Simulation summary

| Crystal | Symmetry | Method | Result |
|---|---|---|---|
| CaMn2PuO6 | R3 | r²SCAN+U | cell volume (hexagonal axes) 337.8 Å³; number of formula units Z 3; volume per atom 11.26 Å³ |
| La₂C₂P₄ClF | Pm, monoclinic | HISS+SOC | unit-cell volume 220.0 Å³; number of formula units Z 1 |
| CaAg₃F₁₂ | R3̄c, rhombohedral | r2SCAN | unit-cell volume (hexagonal axes, 96 atoms) 1594 Å³ |
| magnesium orthosilicate | Cmc2₁, orthorhombic | r2SCAN | unit-cell volume 242.8 Å³; number of formula units Z 4 |
| V₂Se₃SH₂ | Pm, monoclinic | vdW-DF2 | cell volume (Z = 1) 132.0 Å³ |
| Hg2CdS3 | Cmc21 | r²SCAN+rVV10 | cell volume 610.1 Å³; number of atoms in the cell 24 |
| InAlN2 | Pmm2 | LDA | volume of the unit cell (12 atoms) 149.2 Å³ |
| NbMo₅ | Cmmm, orthorhombic | HSEsol+SOC | cell volume (12 atoms) 185.8 Å³ |
| InSbS3 | Pnma | SOGGA | unit-cell volume (20 atoms) 453.6 Å³; volume per atom 22.68 Å³ |
| Mn₄Fe₄Si₇ | I4/mmm, tetragonal | r2SCAN | volume of the conventional unit cell 740.4 Å³; number of formula units Z 4 |
| calcium strontium orthosilicate | P2₁/c, monoclinic | HSE06 | unit cell volume 367.4 Å³; number of formula units Z 4 |
| LiMoC₂ | R3̄m, rhombohedral | r2SCAN | unit cell volume (hexagonal axes) 126.7 Å³; number of formula units Z 3 |
| LiCu₁₅B₁₆OSe₃₁ | P1, triclinic | r²SCANh | unit cell volume (Z = 1) 1067 Å³ |
| Ti₃S₅O | P31m, trigonal | HSE06+D3(BJ) | unit cell volume (9 atoms) 156.1 Å³ |
| HfNi₂Al₅ | I4/mmm, tetragonal | r2SCAN | cell volume 228.5 Å³; number of formula units Z 2 |
| LaInO2 | R-3m | r2SCAN | cell volume V (hexagonal axes) 229.6 Å³; number of formula units Z 3 |
| ordered Sn₀.₁₂₅Ge₀.₆₂₅Si₀.₂₅ | P3m1, trigonal | PET-OMat-S (machine-learned potential) | unit cell volume (8 atoms) 194.7 Å³ |
| MoMnB₃ | Cmcm, orthorhombic | r2SCAN | unit cell volume 171.8 Å³; number of atoms in the cell 20 |
| orthorhombic platinum silicide | Pnma, orthorhombic | PBEsol | volume of the unit cell 119.1 Å³; number of formula units Z 4 |
| zinc iodate | P2₁/c, monoclinic | r²SCAN+rVV10 | conventional cell volume (18 atoms) 255.6 Å³ |
| Fe₅Al₈ | P4/mmm, tetragonal | r2SCAN | cell volume (Z = 1) 190.2 Å³ |
| B1 rubidium hydride | - | WC | volume of the conventional unit cell (Z = 4) 210.2 Å³ |
| Hf₂Zr₆C₃N₅ | C2, monoclinic | PBE | unit cell volume (32 atoms) 395.9 Å³ |
| BaIr2P2 | P3221 | r²SCAN+rVV10 | unit cell volume (15 atoms) 290.9 Å³ |
| Hf2In2C | R-3m | r2SCAN | cell volume (hexagonal axes) 291.6 Å³; number of atoms in the cell 15 |
| Rb2NaMnF6 | I4/mmm | HSE06 | unit cell volume 309.7 Å³; number of atoms in the cell 20 |
| LiMg₂InSb₄ | Pc, monoclinic | r²SCANh | unit-cell volume 456.8 Å³; number of formula units Z 2; volume per atom 28.55 Å³ |
| In3B2NAs4 | R3m | r2SCAN | unit cell volume (hexagonal axes) 587.0 Å³; number of atoms in the cell 30 |
| Ir₄C | Pm3̄m, cubic | r2SCAN | volume of the conventional unit cell 66.07 Å³; number of formula units Z 1 |
| SrPt₂AlGe | P4/nmm, tetragonal | PBEsol | cell volume V (Z = 2) 193.0 Å³ |
| Ca₄Ta₂O₉ | P3, trigonal | r2SCAN | unit-cell volume 198.8 Å³; number of formula units Z 1 |
| La2Sn3 | P-1 | r2SCAN | volume of the unit cell (Z = 4) 605.0 Å³; volume per atom 30.25 Å³ |